Simulation summary

AuClRb2 (Cmcm) (ε_[010] = +2.4%, uniaxial) was studied in PET-OMAD-S (machine-learned potential), where its lowest zone-center optical phonon frequency (negative if imaginary) equals 20.95 cm^-1. double perovskite strontium aluminum tantalate (ε_[001] = +2.4%, uniaxial) was studied in PBEsol, where its lowest zone-center optical phonon frequency (negative if imaginary) equals -72.65 cm^-1. Al3As2GaSb2 (P3m1) was studied in r²SCAN (remark: doubtful: differences from other cells or methods may come from unequal k-meshes, smearings or other settings), where its lowest zone-center optical phonon frequency (negative if imaginary) equals 44.93 cm^-1. rock salt barium oxide (+0.5% (001) biaxial strain) was studied in r²SCAN (remark: doubtful: two programs disagree under PBEsol), where its lowest zone-center optical phonon frequency (negative if imaginary) equals 91.97 cm^-1. AsBaNa (F-43m) was studied in PET-OMat-S (machine-learned potential), where its lowest zone-center optical phonon frequency (negative if imaginary) equals 125.3 cm^-1, its directionally averaged lattice thermal conductivity κL at 300 K equals 1.343 W/(m·K) and its average lattice thermal conductivity of the isotopically pure crystal at 300 K equals 1.344 W/(m·K). AuCa4 (Pm-3m) was studied in HISS, where its lowest zone-center optical phonon frequency (negative if imaginary) equals 44.08 cm^-1. Within r²SCAN, SnTi2Zn (P4/mmm) is found to have a lowest zone-center optical phonon frequency (negative if imaginary) of 149.3 cm^-1. Within r²SCAN, NbO4Tl3 (Imm2) (pressurized to 2 GPa) is found to have a lowest zone-center optical phonon frequency (negative if imaginary) of 29.27 cm^-1, a ⟨ε∞⟩ of 5.177 and an isotropically averaged refractive index n(λ → ∞) of 2.275. CsRbSrSe2O8 (R3m) was studied in r²SCAN, where its lowest zone-center optical phonon frequency (negative if imaginary) equals -54.46 cm^-1, its ⟨ε∞⟩ equals 2.702, its isotropically averaged refractive index n(λ → ∞) equals 1.644 and its signed birefringence (nε − nω) equals -0.014. LaRuCoB2 (I-4m2) was studied in PBEsol, where its lowest zone-center optical phonon frequency (negative if imaginary) equals 104.8 cm^-1, its ab-plane electron-phonon resistivity at 300 K equals 24.28 uOhm cm, its phonon resistivity ρph parallel to c at T = 300 K equals 27.08 uOhm cm, its λ equals 0.205 and its mean free path of electrons at 300 K equals 11.35 nm. Within r²SCAN, Pd3Ti2Zn6Zr (Imm2) is found to have a lowest zone-center optical phonon frequency (negative if imaginary) of 39.34 cm^-1. GePd5 (C2/m) was studied in PET-OMat-S (machine-learned potential), where its lowest zone-center optical phonon frequency (negative if imaginary) equals 67.77 cm^-1.